Simulation summary

When orthorhombic Mg₂RuRhAs₂ [Ibam] is calculated with DFT-r2SCAN, the unscreened plasma frequency is 2.74 eV, the root-mean-square Fermi velocity is 3.41 ×10⁵ m/s, the electrical resistivity times electron MFP is 23.8 ×10⁻¹⁶ Ω m², the lowest Drude plasma frequency is 2.64 eV, the ħω_p (max) is 2.81 eV and the product of bulk resistivity and mean free path (ρ_0λ) along the optimal axis is 22.4 ×10⁻¹⁶ Ω m².

We ran DFT-r2SCAN on Ir3ZnGa2 [P4/mmm] and found that its unscreened plasma frequency is 5.77 eV, its root-mean-square Fermi velocity is 10.2 ×10⁵ m/s, its electrical resistivity times electron MFP is 15.6 ×10⁻¹⁶ Ω m², its lowest Drude plasma frequency is 5.15 eV, its ħω_p (max) is 6.05 eV and its product of bulk resistivity and mean free path (ρ_0λ) along the optimal axis is 14.0 ×10⁻¹⁶ Ω m².

We ran DFT-r2SCAN on tetragonal Sc₅RuRh₄ [P4/mmm] and found that its unscreened plasma frequency is 4.23 eV, its root-mean-square Fermi velocity is 6.34 ×10⁵ m/s, its electrical resistivity times electron MFP is 19.1 ×10⁻¹⁶ Ω m², its lowest Drude plasma frequency is 4.13 eV, its ħω_p (max) is 4.29 eV and its product of bulk resistivity and mean free path (ρ_0λ) along the optimal axis is 18.0 ×10⁻¹⁶ Ω m².

We ran r²SCAN+rVV10 on trigonal Ta₂NiS₄ [P-3m1] and found that its unscreened plasma frequency is 1.30 eV, its root-mean-square Fermi velocity is 2.48 ×10⁵ m/s, its electrical resistivity times electron MFP is 94.4 ×10⁻¹⁶ Ω m², its lowest Drude plasma frequency is 0.50 eV, its ħω_p (max) is 1.55 eV and its product of bulk resistivity and mean free path (ρ_0λ) along the optimal axis is 66.7 ×10⁻¹⁶ Ω m².

When hexagonal Sc₃RhPdGa₃Ge [P-6] is calculated with DFT-r2SCAN, the unscreened plasma frequency is 3.33 eV, the root-mean-square Fermi velocity is 4.12 ×10⁵ m/s, the electrical resistivity times electron MFP is 18.8 ×10⁻¹⁶ Ω m², the lowest Drude plasma frequency is 2.62 eV, the ħω_p (max) is 4.43 eV and the product of bulk resistivity and mean free path (ρ_0λ) along the optimal axis is 10.2 ×10⁻¹⁶ Ω m².

When monoclinic K₂NaCu₂Cl₆ [C2/m] is calculated with r²SCAN+U+rVV10, the unscreened plasma frequency is 0.97 eV, the root-mean-square Fermi velocity is 1.47 ×10⁵ m/s, the electrical resistivity times electron MFP is 79.0 ×10⁻¹⁶ Ω m², the lowest Drude plasma frequency is 0.09 eV, the ħω_p (max) is 1.65 eV and the product of bulk resistivity and mean free path (ρ_0λ) along the optimal axis is 27.2 ×10⁻¹⁶ Ω m².

When trigonal Zr₃CSbN [P-3m1] is calculated with DFT-r2SCAN, the unscreened plasma frequency is 4.26 eV, the root-mean-square Fermi velocity is 4.62 ×10⁵ m/s, the electrical resistivity times electron MFP is 13.8 ×10⁻¹⁶ Ω m², the lowest Drude plasma frequency is 3.75 eV, the ħω_p (max) is 4.49 eV and the product of bulk resistivity and mean free path (ρ_0λ) along the optimal axis is 12.6 ×10⁻¹⁶ Ω m².

When monoclinic La₂Au₇Al₃ [P2/m] is calculated with DFT-r2SCAN, the unscreened plasma frequency is 4.63 eV, the root-mean-square Fermi velocity is 6.20 ×10⁵ m/s, the electrical resistivity times electron MFP is 15.1 ×10⁻¹⁶ Ω m², the lowest Drude plasma frequency is 4.23 eV, the ħω_p (max) is 5.09 eV and the product of bulk resistivity and mean free path (ρ_0λ) along the optimal axis is 13.4 ×10⁻¹⁶ Ω m².

When rhombohedral Pd₄Zn₃ [R-3] is calculated with DFT-r2SCAN, the unscreened plasma frequency is 4.88 eV, the root-mean-square Fermi velocity is 5.59 ×10⁵ m/s, the electrical resistivity times electron MFP is 13.0 ×10⁻¹⁶ Ω m², the lowest Drude plasma frequency is 4.27 eV, the ħω_p (max) is 5.16 eV and the product of bulk resistivity and mean free path (ρ_0λ) along the optimal axis is 12.0 ×10⁻¹⁶ Ω m².

We ran DFT-r2SCAN on orthorhombic Ce₂Zn₅Sn [Cmcm] and found that its unscreened plasma frequency is 2.38 eV, its root-mean-square Fermi velocity is 2.79 ×10⁵ m/s, its electrical resistivity times electron MFP is 29.0 ×10⁻¹⁶ Ω m², its lowest Drude plasma frequency is 1.50 eV, its ħω_p (max) is 3.26 eV and its product of bulk resistivity and mean free path (ρ_0λ) along the optimal axis is 16.8 ×10⁻¹⁶ Ω m².

When monoclinic Nb₃VIr₄ [P2/m] is calculated with DFT-r2SCAN, the unscreened plasma frequency is 6.10 eV, the root-mean-square Fermi velocity is 5.57 ×10⁵ m/s, the electrical resistivity times electron MFP is 8.16 ×10⁻¹⁶ Ω m², the lowest Drude plasma frequency is 5.22 eV, the ħω_p (max) is 6.75 eV and the product of bulk resistivity and mean free path (ρ_0λ) along the optimal axis is 6.26 ×10⁻¹⁶ Ω m².

We ran DFT-r2SCAN on orthorhombic Sr₃Pd₄Ge₄ [Immm] and found that its unscreened plasma frequency is 3.85 eV, its root-mean-square Fermi velocity is 5.35 ×10⁵ m/s, its electrical resistivity times electron MFP is 18.8 ×10⁻¹⁶ Ω m², its lowest Drude plasma frequency is 2.38 eV, its ħω_p (max) is 4.76 eV and its product of bulk resistivity and mean free path (ρ_0λ) along the optimal axis is 12.9 ×10⁻¹⁶ Ω m².

We ran DFT-r2SCAN on tetragonal La₂FeNi₃As₄ [P-4m2] and found that its unscreened plasma frequency is 2.27 eV, its root-mean-square Fermi velocity is 2.47 ×10⁵ m/s, its electrical resistivity times electron MFP is 28.5 ×10⁻¹⁶ Ω m², its lowest Drude plasma frequency is 1.31 eV, its ħω_p (max) is 2.63 eV and its product of bulk resistivity and mean free path (ρ_0λ) along the optimal axis is 22.6 ×10⁻¹⁶ Ω m².

When Ba3Ag9Au2 [Immm] is calculated with DFT-r2SCAN, the unscreened plasma frequency is 3.96 eV, the root-mean-square Fermi velocity is 6.78 ×10⁵ m/s, the electrical resistivity times electron MFP is 22.4 ×10⁻¹⁶ Ω m², the lowest Drude plasma frequency is 3.63 eV, the ħω_p (max) is 4.42 eV and the product of bulk resistivity and mean free path (ρ_0λ) along the optimal axis is 18.7 ×10⁻¹⁶ Ω m².

When monoclinic Sr₄Ca₃Zn₂ [C2/m] is calculated with DFT-r2SCAN, the unscreened plasma frequency is 2.36 eV, the root-mean-square Fermi velocity is 3.48 ×10⁵ m/s, the electrical resistivity times electron MFP is 33.7 ×10⁻¹⁶ Ω m², the lowest Drude plasma frequency is 2.03 eV, the ħω_p (max) is 2.60 eV and the product of bulk resistivity and mean free path (ρ_0λ) along the optimal axis is 29.7 ×10⁻¹⁶ Ω m².

When orthorhombic ErAu₃ [Pmmn] is calculated with DFT-r2SCAN, the unscreened plasma frequency is 4.85 eV, the root-mean-square Fermi velocity is 7.39 ×10⁵ m/s, the electrical resistivity times electron MFP is 16.7 ×10⁻¹⁶ Ω m², the lowest Drude plasma frequency is 4.44 eV, the ħω_p (max) is 5.06 eV and the product of bulk resistivity and mean free path (ρ_0λ) along the optimal axis is 15.0 ×10⁻¹⁶ Ω m².

When ScPd3Au3 [R-3] is calculated with DFT-r2SCAN, the unscreened plasma frequency is 3.70 eV, the root-mean-square Fermi velocity is 4.37 ×10⁵ m/s, the electrical resistivity times electron MFP is 16.7 ×10⁻¹⁶ Ω m², the lowest Drude plasma frequency is 3.68 eV, the ħω_p (max) is 3.70 eV and the product of bulk resistivity and mean free path (ρ_0λ) along the optimal axis is 16.7 ×10⁻¹⁶ Ω m².

When Ni2PdCu3 [R-3m] is calculated with DFT-r2SCAN, the unscreened plasma frequency is 5.22 eV, the root-mean-square Fermi velocity is 4.30 ×10⁵ m/s, the electrical resistivity times electron MFP is 9.50 ×10⁻¹⁶ Ω m², the lowest Drude plasma frequency is 4.78 eV, the ħω_p (max) is 5.43 eV and the product of bulk resistivity and mean free path (ρ_0λ) along the optimal axis is 9.05 ×10⁻¹⁶ Ω m².

We ran DFT-r2SCAN on tetragonal La₂Cu₄GaAl₃ [P-4m2] and found that its unscreened plasma frequency is 4.68 eV, its root-mean-square Fermi velocity is 4.73 ×10⁵ m/s, its electrical resistivity times electron MFP is 11.7 ×10⁻¹⁶ Ω m², its lowest Drude plasma frequency is 3.94 eV, its ħω_p (max) is 5.00 eV and its product of bulk resistivity and mean free path (ρ_0λ) along the optimal axis is 10.3 ×10⁻¹⁶ Ω m².

We ran r²SCAN+rVV10 on rhombohedral TaSe [R-3m] and found that its unscreened plasma frequency is 1.71 eV, its root-mean-square Fermi velocity is 2.50 ×10⁵ m/s, its electrical resistivity times electron MFP is 46.1 ×10⁻¹⁶ Ω m², its lowest Drude plasma frequency is 0.64 eV, its ħω_p (max) is 2.05 eV and its product of bulk resistivity and mean free path (ρ_0λ) along the optimal axis is 32.7 ×10⁻¹⁶ Ω m².

We ran DFT-r2SCAN on orthorhombic Sc₃AgGa [Cmcm] and found that its unscreened plasma frequency is 2.44 eV, its root-mean-square Fermi velocity is 2.70 ×10⁵ m/s, its electrical resistivity times electron MFP is 26.1 ×10⁻¹⁶ Ω m², its lowest Drude plasma frequency is 1.86 eV, its ħω_p (max) is 2.73 eV and its product of bulk resistivity and mean free path (ρ_0λ) along the optimal axis is 22.7 ×10⁻¹⁶ Ω m².

When orthorhombic MgIr₃Al₂ [Cmmm] is calculated with DFT-r2SCAN, the unscreened plasma frequency is 6.20 eV, the root-mean-square Fermi velocity is 11.0 ×10⁵ m/s, the electrical resistivity times electron MFP is 14.4 ×10⁻¹⁶ Ω m², the lowest Drude plasma frequency is 5.79 eV, the ħω_p (max) is 6.53 eV and the product of bulk resistivity and mean free path (ρ_0λ) along the optimal axis is 13.0 ×10⁻¹⁶ Ω m².

When trigonal AuSbTe [P3m1] is calculated with r²SCAN+rVV10, the unscreened plasma frequency is 6.38 eV, the root-mean-square Fermi velocity is 9.99 ×10⁵ m/s, the electrical resistivity times electron MFP is 13.0 ×10⁻¹⁶ Ω m², the lowest Drude plasma frequency is 6.33 eV, the ħω_p (max) is 6.48 eV and the product of bulk resistivity and mean free path (ρ_0λ) along the optimal axis is 12.3 ×10⁻¹⁶ Ω m².

We ran DFT-r2SCAN on tetragonal ScHf₂Ge₂ [P4/mbm] and found that its unscreened plasma frequency is 2.55 eV, its root-mean-square Fermi velocity is 2.91 ×10⁵ m/s, its electrical resistivity times electron MFP is 23.8 ×10⁻¹⁶ Ω m², its lowest Drude plasma frequency is 2.38 eV, its ħω_p (max) is 2.85 eV and its product of bulk resistivity and mean free path (ρ_0λ) along the optimal axis is 19.1 ×10⁻¹⁶ Ω m².